Computed values

DFT (r2SCAN) gives PtSr8Si2O14 in C2, #5 a cell volume V of 729.5 Å³ and a number of atoms in the cell of 50.

DFT (r2SCAN) gives Au4In7Bi in P-43m a cell volume V of 293.5 Å³ and a number of atoms in the cell of 12.

r2SCAN+rVV10 gives Bi3Sr in Pm-3m, #221 a cell volume V of 126.4 Å³ and a number of formula units Z of 1.

DFT-PBEsol gives Ni3Ta in Pm-3n, #223 a cell volume V of 97.11 Å³ and a number of formula units Z of 2.

DFT (r2SCAN) gives Ga2Cu2SeS3 in C2, #5 a cell volume V (16 atoms) of 309.5 Å³.

SG4 gives Al7CdCa2 in P4mm, #99 a cell volume V of 209.5 Å³ and a number of atoms in the cell of 10.

DFT (r2SCAN) predicts that Co2LaSe2 in I4/mmm, #139 has a cell volume V of 178.5 Å³ and a number of formula units Z of 2.

DFT (LDA) gives HfNb2TiC4 in P2/m a cell volume V of 86.53 Å³ and a number of atoms in the cell of 8.

r2SCAN+rVV10 gives ZnAg2GeTe4 in Pc, #7 a cell volume V of 479.7 Å³ and a number of formula units Z of 2.

DFT (r2SCAN) gives AlInNa2SeS3 in P1, #1 a cell volume V of 202.5 Å³ and a number of atoms in the cell of 8.

DFT (r2SCAN) gives Ca2CuTe4O10F2 in P-1, #2 a cell volume V of 312.6 Å³ and a number of atoms in the cell of 19.

r2SCAN+U gives corundum-type indium(III) oxide a cell volume V (hexagonal axes, 30 atoms) of 382.5 Å³ and a volume per atom of 12.75 Å³.

N12 gives Al3InSc2N6 in P3m1, #156 a cell volume V of 117.2 Å³ and a number of formula units Z of 1.

DFT (LDA) predicts that AgAuAl2S4 in I-4 has a cell volume V (Z = 2) of 321.0 Å³.

GAM gives TiSc4Te3 in Pm-3m, #221 (remark: doubtful) a cell volume V (Z = 1) of 209.7 Å³.

MEAM (force field) predicts that Fe3Co2Mn in P-3m1, #164 has a cell volume V of 70.23 Å³ and a number of formula units Z of 1.